Calculated properties

RuCu₄₈Sn₁₅ (No. 42) | r²SCAN (remark: the magnetic order is undecided) | net magnetic moment μ: 0.02 μB/atom